{"formula": "CdZn₅MgSe₇", "sg": "Cm, no. 8", "xc": "DFT-r2SCAN", "cell volume V [Å³]": 672.3, "number of atoms in the cell": 28, "volume per atom [Å³]": 24.01}
{"formula": "TiS₅", "sg": "Cmcm, no. 63", "xc": "r²SCAN+rVV10", "unit cell volume [Å³]": 487.2, "number of atoms in the cell": 24}
{"formula": "Ba3Dy2P4S16", "sg": "Pbcn", "xc": "RPBE", "cell volume [Å³]": 2779, "number of formula units Z": 4, "volume per atom [Å³]": 27.79}
{"formula": "In₃P₂As", "sg": "I4̄m2, no. 119", "xc": "DFT-r2SCAN", "unit cell volume (Z = 2) [Å³]": 319.4, "volume per atom [Å³]": 26.62}